Computed values

CoIr3 [Imm2] / MACE-MPA-0 (machine-learned potential) / unit cell volume: 109.5 Å³ / number of atoms in the cell: 8 / volume per atom: 13.69 Å³
YNi4In8 [I4/mmm] / DFT-r2SCAN / unit cell volume: 481.5 Å³ / number of formula units Z: 2 / volume per atom: 18.52 Å³
Cu2GaSc [P4/mmm] / optB88-vdW / volume of the conventional unit cell (Z = 1): 62.38 Å³
F10FeMn3 [P-1] / DFT-PBE / unit cell volume (14 atoms): 191.5 Å³
Au3Cs2KSb2 [R-3m] / r²SCAN+rVV10 / cell volume V (hexagonal axes): 838.1 Å³ / number of formula units Z: 3
3R delafossite CuO2Y / PBEsol+U / cell volume V (hexagonal axes): 181.7 Å³ / number of atoms in the cell: 12
As2Co2K [I4/mmm] / DFT-r2SCAN / volume of the conventional unit cell (Z = 2): 191.2 Å³ / volume per atom: 19.12 Å³
ordered In0.6Ga0.2Al0.2P [R3m] / DFT-r2SCAN / cell volume V (hexagonal axes): 705.5 Å³ / number of atoms in the cell: 30
CsGaSe2 [C2/c] / DFT (LDA) / volume of the unit cell (Z = 4): 504.7 Å³
beryllium telluride [F-43m] / r²SCAN+rVV10 / unit cell volume: 179.1 Å³ / number of atoms in the cell: 8
CsCl·3H2O [P-6] / DFT-r2SCAN / volume of the conventional unit cell (Z = 1): 196.7 Å³
Al2Ga2InSb5 [R3m] / PET-MAD-S 1.6 (machine-learned potential) / unit cell volume (hexagonal axes): 909.8 Å³ / number of formula units Z: 3
zirconium pentatelluride [Cmcm] / rev-vdW-DF2 / unit-cell volume (24 atoms): 803.2 Å³
CsRb2Ir3S6 [Cm] / DFT-PBEsol / volume of the conventional unit cell: 505.3 Å³ / number of formula units Z: 2
MoN10Ti9 [P4/m] / DFT-r2SCAN / unit cell volume: 190.8 Å³ / number of formula units Z: 1
Sb2V3 [R-3m] / DFT-PBE / volume of the conventional unit cell (hexagonal axes): 540.9 Å³ / number of atoms in the cell: 30
BiScSe [P4/nmm] / PET-MAD-S 1.6 (machine-learned potential) / unit cell volume (Z = 2): 149.6 Å³
La2O3 [P6/mmm] / DFT-PBEsol / conventional cell volume: 112.1 Å³ / number of formula units Z: 1
BReSi [Pnma] / DFT-r2SCAN / conventional cell volume: 135.1 Å³ / number of atoms in the cell: 12
C3Hf3Mo2N2 [I4/mmm] / N12 / volume of the unit cell: 217.9 Å³ / number of atoms in the cell: 20
Ce2RuAlO6 [I4/m] / DFT-PBE / unit cell volume: 229.9 Å³ / number of atoms in the cell: 20
zirconium oxide [Pbca] / PET-OMat-S (machine-learned potential) / unit cell volume: 326.2 Å³ / number of atoms in the cell: 24 / volume per atom: 13.59 Å³
Ag2Cl3Cs2I3 [Fmm2] / MACE-MPA-0+D3(BJ) (machine-learned potential) / unit cell volume: 1395 Å³ / number of formula units Z: 4
CrFeO3 [Pnma] / DFT-r2SCAN / unit cell volume: 213.0 Å³ / number of formula units Z: 4